Ba4Ir3O10 (P2_1/c, #14) by r²SCAN (remark: may be too low, without LO-TO splitting) -> ω_max 662 cm⁻¹
BaF11Pd2 (I4/mcm, #140) by r²SCAN (remark: has imaginary modes; may be too low, without LO-TO splitting) -> ω_max 673 cm⁻¹
GaInS2Se2Zn (C2, #5) by r²SCAN -> ω_max 354 cm⁻¹, highest zone-centre LO frequency 354 cm⁻¹, average phonon wavenumber 180 cm⁻¹, Debye temperature θ_D from the average phonon frequency 346 K, maximum phonon gap 26 cm⁻¹, E_ZPE 33.6 meV atom⁻¹